PET-OMat-S (machine-learned potential) predicts that LaHgHfAs$_{3}$ (space group P2$_{1}$/m) has a unit-cell volume (12 atoms) of 283.4 Å³. r²SCAN gives Mg2ZnS2Te (space group Cmc21) a unit-cell volume (Z = 4) of 590.6 Å³. r²SCAN predicts that Pt$_{2}$O$_{3}$F$_{2}$ (space group C2/c) has a unit-cell volume of 309.1 Å³ and a number of formula units Z of 4. vdW-DF3-opt2 predicts that Mg$_{2}$SiGeAs$_{4}$ (space group I$\bar{4}$) has a unit-cell volume (16 atoms) of 391.2 Å³. HSE06 gives IrPt$_{3}$Si$_{8}$ (space group Pm$\bar{3}$m) a unit-cell volume (12 atoms) of 187.1 Å³ and a volume per atom of 15.60 Å³. BEEF-vdW predicts that HfSn$_{2}$PtS$_{8}$ (space group C2/m) has a unit-cell volume (Z = 2) of 563.5 Å³. revPBE gives ErCl$_{3}$ (space group C2/m) (remark: it relaxed far from the starting structure) a unit-cell volume (Z = 4) of 718.9 Å³. GFN1-xTB (tight binding) predicts that rhombohedral MoS$_{2}$ (remark: doubtful: it relaxed to a cell whose proportions differ from the given one's by over 8%) has a unit-cell volume (hexagonal axes) of 160.1 Å³, a number of formula units Z of 3 and a volume per atom of 17.79 Å³. r2SCAN+U predicts that Ba$_{2}$Co$_{2}$AlF$_{11}$ (space group P3$_{2}$) has a unit-cell volume of 655.7 Å³, a number of formula units Z of 3 and a volume per atom of 13.66 Å³. r2SCAN+rVV10 gives K$_{2}$CdGeSe$_{4}$ (space group I$\bar{4}$) a unit-cell volume of 476.8 Å³ and a number of formula units Z of 2. r2SCAN+D3(BJ)-ATM gives LaYNb$_{2}$O$_{8}$ (space group I$\bar{4}$) a unit-cell volume (Z = 2) of 315.6 Å³. PBE predicts that LaFe$_{2}$NiIn$_{6}$ (space group Pmmn) has a unit-cell volume of 420.6 Å³ and a number of atoms in the cell of 20. PBEsol predicts that TiSi$_{3}$NbC$_{5}$ (space group P3m1) has a unit-cell volume (Z = 1) of 116.0 Å³ and a volume per atom of 11.60 Å³. r²SCAN predicts that SmTc$_{2}$Si$_{2}$ (space group I4/mmm) has a unit-cell volume (10 atoms) of 174.7 Å³. r²SCAN predicts that MnAl (space group P4$_{2}$/mmc) has a unit-cell volume (8 atoms) of 110.3 Å³ and a volume per atom of 13.79 Å³. r²SCAN predicts that CoNi$_{2}$Si$_{6}$ (space group P$\bar{3}$m1) has a unit-cell volume (9 atoms) of 114.4 Å³ and a volume per atom of 12.71 Å³. MS0 predicts that Hf$_{2}$N$_{2}$O (space group I4/mmm) has a unit-cell volume (Z = 2) of 170.3 Å³ and a volume per atom of 17.03 Å³. r²SCAN gives Mg$_{2}$LuWO$_{6}$ (space group C2/m) a unit-cell volume (Z = 2) of 233.5 Å³. PBE predicts that Ag4STe (space group R-3m) has a unit-cell volume (hexagonal axes) of 410.6 Å³ and a number of formula units Z of 3. r²SCAN predicts that RbV$_{18}$S$_{4}$ (space group P4/mmm) has a unit-cell volume of 356.0 Å³, a number of atoms in the cell of 23 and a volume per atom of 15.48 Å³. PBEsol gives MgLuNO (space group Pmma) a unit-cell volume of 107.7 Å³ and a number of atoms in the cell of 8. MS1 predicts that AlTa$_{3}$ (space group Immm) has a unit-cell volume (Z = 2) of 138.2 Å³. PET-MAD-S 1.6 (machine-learned potential) predicts that NaZrAl$_{4}$ (space group Pm) has a unit-cell volume (Z = 1) of 114.5 Å³ and a volume per atom of 19.08 Å³. PET-OMat-S (machine-learned potential) gives antiperovskite Ba3SnO (space group Pm-3m) a unit-cell volume (Z = 1) of 168.3 Å³. HSE12s gives SrCdSi (space group I$\bar{4}$m2) a unit-cell volume of 323.7 Å³ and a number of formula units Z of 4. HSE06 predicts that Ta$_{2}$W$_{2}$Ir (space group I4/mmm) has a unit-cell volume (10 atoms) of 163.2 Å³. PET-OMAD-S (machine-learned potential) predicts that LiAu$_{2}$CuSe$_{2}$ (space group P$\bar{6}$m2) has a unit-cell volume (Z = 1) of 98.65 Å³. HSE06 gives Na$_{3}$VF$_{6}$ (space group Ia$\bar{3}$) a unit-cell volume of 1083 Å³ and a number of atoms in the cell of 80. r²SCAN gives Zr10AlSb6 (space group P-31m) a unit-cell volume (Z = 1) of 372.6 Å³ and a volume per atom of 21.92 Å³. PBEsol predicts that TaTiRu10 (space group Imm2) has a unit-cell volume of 331.9 Å³, a number of atoms in the cell of 24 and a volume per atom of 13.83 Å³. r2SCAN+rVV10 gives wurtzite-derived ZnTiN$_{2}$ a unit-cell volume (16 atoms) of 189.9 Å³. vdW-DF3-opt2 gives CsLaSTe (space group R3m) a unit-cell volume (hexagonal axes, 12 atoms) of 440.9 Å³ and a volume per atom of 36.75 Å³.